First-principles data

[r2SCAN meta-GGA] NdMnSbO (P4/nmm): first moment of the normalized neodymium partial phonon density of states = 126 cm^-1, first moment of the normalized manganese partial phonon density of states = 165 cm^-1, first moment of the normalized antimony partial phonon density of states = 115 cm^-1, first moment of the normalized oxygen partial phonon density of states = 379 cm^-1
[r2SCAN meta-GGA] CuNi2S4 (#227): local magnetic moment on Cu = -0.04 μ_B, local magnetic moment on Ni = 0.51 μ_B
[r2SCAN meta-GGA] SrCaMo2O8 (I-4m2), (101) surface, ending in O over MoO and 2 O and, on the other side, ending in O over Mo, O and 2 O: averaged surface energy E_surf = 0.63 J/m^2, energy of occupied surface states above the valence band maximum = 0.94 eV, average of the principal surface stresses (mean of both faces, tension positive) = 0.3 N/m
[r2SCAN shifted to the HSE06 gap] Na2TaNbSe4 (P-6m2): index of refraction at 589 nm for light polarized perpendicular to the c-axis = 4.35, c-axis refractive index at 589 nm = 2.79
[r2SCAN meta-GGA] PrIrIn5 (#123) (remark: metallic, and in good metals electrons carry most of the heat): Pugh's ratio B/G = 1.83, longitudinal sound velocity = 3.90 km s⁻¹, sound velocity vT (shear mode) = 2.19 km s⁻¹, vm = 2.44 km s⁻¹, characteristic Debye temperature Θ = 252 K, minimum lattice thermal conductivity = 0.56 W/(m K)
[rigid-ion Morse (force field)] BST50 (BaSrTi2O6) (#123), -0.8% biaxial strain in the (001) plane: energy difference ΔE with respect to the unstrained lattice = 1.153 meV atom⁻¹, average in-plane stress (tensile positive) = -1.930 GPa
[r2SCAN meta-GGA] La2MnPd4As3 (#115): intraband plasma frequency = 2.15 eV, vF,rms = 2.80 ×10⁵ m/s, ρ0λ product = 32.4 ×10⁻¹⁶ Ω m², minimum plasma frequency = 1.96 eV, maximum plasma energy ħω_p = 2.24 eV, ρλ product along the best axis = 30.8 ×10⁻¹⁶ Ω m²
[MS2] In4NAs3 (Amm2), -1.5% biaxial strain in the (001) plane: electronic DOS in a window of about ±0.2 eV centered on the Fermi energy = 0.139 states/eV per atom
[r2SCAN+rVV10] C4H4BrKN2O3 (#14): ΔHf = -0.78 eV/atom
[r2SCAN with HSE06 band edges] Sr3Mg2Cu2As4 (#164), O_As center, site 2d at 1/3 2/3 0.61, in the growth that favours it most: formation energy for EF in the middle of the band gap = 2.16 eV
[G0W0+BSE] Hf2SiGeO8 (C222): binding energy of the first direct exciton = 0.685 eV, 589 nm refractive index with excitonic contributions included = 2.002
[r2SCAN+rVV10] Tl2CaNb2O7 (#12): average Bader volume of Tl = 26.0 Å^3, average Bader volume of Ca = 12.2 Å^3, average Bader volume of Nb = 8.8 Å^3, average Bader volume of O = 13.4 Å^3
[HSE06 hybrid DFT] silver cyanate (AgOCN) (#11): theoretical electronic band gap = 4.45 eV
[HSE06 hybrid DFT] Tl2HgUS4 (#10): theoretical electronic band gap = 1.25 eV
[r2SCAN+rVV10] Pt3GaO8 (#166): worst-axis ρ0λ = 165 ×10⁻¹⁶ Ω m², transport spin polarisation = -100 %
[r2SCAN meta-GGA] Mg2SnTa2O8 (#15): density of states effective mass for electrons = 11 m_e, effective density of states in the conduction band at 300 K = 9.6e+20 per cm³, energy offset of the second conduction band from the first = 0.00 eV, hole mass = 6.1 m_e, mh* (DOS) = 7.5 m_e, NV (300 K) = 5.2e+20 per cm³